First-principles data

DFT (r2SCAN) run on V2Mo (P-3m1), (11-20) surface finished: surface energy = 2.85 J/m2
DFT (r2SCAN) run on ditungsten boride (W2B) (I4/mcm, #140), (1 0 3)-oriented surface finished: surface energy = 3.45 J/m2
r2SCAN+rVV10 run on RbCu3Se2 (R-3m, #166), (11-23)-oriented surface finished: surface energy = 0.15 J/m2
DFT (PBEsol) run on Mo2SiGe3 (Cm), (010) surface, 6.5 Å film finished: surface energy = 2.39 J/m2
DFT (r2SCAN) run on ordered Rb0.5K0.5Au (Amm2, #38), (0 1 0)-oriented surface, film 14.1 angstroms in thickness finished: surface energy = 0.38 J/m2
r2SCAN+rVV10 run on Rb2CuBr3 (Pnma), (001) surface, ending in Rb over Br finished: surface energy = 0.30 J/m2
DFT (PBEsol) run on LaYS3 (P21/m), (100) surface, 15.6 Å film finished: surface energy = 0.59 J/m2
DFT (r2SCAN) run on Ir2GeSiP2 (Pm, #6), (0 0 1)-oriented surface (remark: may be polar) finished: surface energy = 1.71 J/m2